Within DFT (r2SCAN), Al₃Co₂La [Cmcm, no. 63] is found to have a V_zz(La) of -14.6 ×10²¹ V/m², an EFG asymmetry parameter η at the La site of 0.24, an absolute value of the nuclear quadrupole coupling constant of lanthanum of 72.6 MHz, a max. NQR freq. (La) of 15.5 MHz, a V_zz(Co) of 1.75 ×10²¹ V/m² and an EFG asymmetry parameter η at the Co site of 0.76.
CaGa₂Pd₄Y [P-6m2, no. 187] was studied in DFT (r2SCAN), where its V_zz(Ga) equals 10.0 ×10²¹ V/m², its EFG asymmetry parameter η at the Ga site equals 0.00, its absolute value of the nuclear quadrupole coupling constant of gallium equals 41.4 MHz and its max. NQR freq. (Ga) equals 20.7 MHz.
Au₂Ca₄N [I4/mmm, no. 139] was studied in DFT (r2SCAN), where its V_zz(N) equals 1.25 ×10²¹ V/m², its EFG asymmetry parameter η at the N site equals 0.00, its absolute value of the nuclear quadrupole coupling constant of nitrogen equals 0.616 MHz and its max. NQR freq. (N) equals 0.462 MHz.
CO₃Y₄ [P2/c, no. 13] was studied in DFT (r2SCAN), where its V_zz(C) equals 0.14 ×10²¹ V/m² and its EFG asymmetry parameter η at the C site equals 0.67.
Ca7SnN6 [Ibam] was studied in DFT (r2SCAN), where its V_zz(Sn) equals 11.0 ×10²¹ V/m² and its EFG asymmetry parameter η at the Sn site equals 0.26.
Ga₃InZn₃ [P6₃/mmc, no. 194] was studied in DFT (r2SCAN), where its V_zz(Zn) equals -1.34 ×10²¹ V/m², its EFG asymmetry parameter η at the Zn site equals 0.37, its absolute value of the nuclear quadrupole coupling constant of zinc equals 3.94 MHz, its max. NQR freq. (Zn) equals 1.15 MHz, its V_zz(In) equals -4.66 ×10²¹ V/m² and its EFG asymmetry parameter η at the In site equals 0.00.
Within r2SCAN+rVV10, YCuMnTe3 [Cmcm] is found to have a V_zz(Mn) of 6.13 ×10²¹ V/m², an EFG asymmetry parameter η at the Mn site of 0.50, an absolute value of the nuclear quadrupole coupling constant of manganese of 48.9 MHz and a max. NQR freq. (Mn) of 14.0 MHz.
Ga₂MgNi₂Y [P-3m1, no. 164] was studied in DFT (r2SCAN), where its V_zz(Ni) equals 1.06 ×10²¹ V/m², its EFG asymmetry parameter η at the Ni site equals 0.00, its absolute value of the nuclear quadrupole coupling constant of nickel equals 4.16 MHz, its max. NQR freq. (Ni) equals 2.08 MHz, its V_zz(Ga) equals 5.06 ×10²¹ V/m² and its EFG asymmetry parameter η at the Ga site equals 0.00.
Within r2SCAN+rVV10, C6H16I2N2Pt [C2/c] is found to have a V_zz(N) of -4.23 ×10²¹ V/m², an EFG asymmetry parameter η at the N site of 0.12, an absolute value of the nuclear quadrupole coupling constant of nitrogen of 2.09 MHz, a max. NQR freq. (N) of 1.63 MHz, a V_zz(I) of 60.3 ×10²¹ V/m² and an EFG asymmetry parameter η at the I site of 0.20.
Within DFT (r2SCAN), Eu2Co2GeC [Immm] is found to have a V_zz(Eu) of 13.9 ×10²¹ V/m², an EFG asymmetry parameter η at the Eu site of 0.56, an absolute value of the nuclear quadrupole coupling constant of europium of 303 MHz, a max. NQR freq. (Eu) of 86.3 MHz, a V_zz(Co) of 3.80 ×10²¹ V/m² and an EFG asymmetry parameter η at the Co site of 0.70.
Within DFT (r2SCAN), AgGeIrSr [P4/nmm, no. 129] is found to have a V_zz(Sr) of -5.56 ×10²¹ V/m², an EFG asymmetry parameter η at the Sr site of 0.00, an absolute value of the nuclear quadrupole coupling constant of strontium of 41.0 MHz, a max. NQR freq. (Sr) of 6.83 MHz, a V_zz(Ag) of 13.6 ×10²¹ V/m² and an EFG asymmetry parameter η at the Ag site of 0.00.
Within DFT (r2SCAN), AgMnSe₂ [P-3m1, no. 164] is found to have a V_zz(Ag) of -0.92 ×10²¹ V/m², an EFG asymmetry parameter η at the Ag site of 0.00, a V_zz(Mn) of 0.55 ×10²¹ V/m², an EFG asymmetry parameter η at the Mn site of 0.00, an absolute value of the nuclear quadrupole coupling constant of manganese of 4.39 MHz and a max. NQR freq. (Mn) of 1.32 MHz.
CLa₂N₂O₄Si [P2₁/c, no. 14] was studied in DFT (r2SCAN), where its V_zz(Si) equals -1.54 ×10²¹ V/m², its EFG asymmetry parameter η at the Si site equals 0.68, its V_zz(C) equals -4.18 ×10²¹ V/m² and its EFG asymmetry parameter η at the C site equals 0.04.
BaGe₂Rh₂ [I4/mmm, no. 139] was studied in DFT (r2SCAN), where its V_zz(Ge) equals 3.51 ×10²¹ V/m², its EFG asymmetry parameter η at the Ge site equals 0.00, its absolute value of the nuclear quadrupole coupling constant of germanium equals 16.6 MHz and its max. NQR freq. (Ge) equals 2.77 MHz.
Fe₄La₃O₁₂Y [Pm, no. 6] was studied in r2SCAN+U, where its V_zz(Y) equals -7.21 ×10²¹ V/m² and its EFG asymmetry parameter η at the Y site equals 0.21.
Within DFT (r2SCAN), AlBa₂Sn₂ [Ibam, no. 72] is found to have a V_zz(Ba) of 3.72 ×10²¹ V/m², an EFG asymmetry parameter η at the Ba site of 0.88, an absolute value of the nuclear quadrupole coupling constant of barium of 21.2 MHz, a max. NQR freq. (Ba) of 11.9 MHz, a V_zz(Al) of 1.18 ×10²¹ V/m² and an EFG asymmetry parameter η at the Al site of 0.20.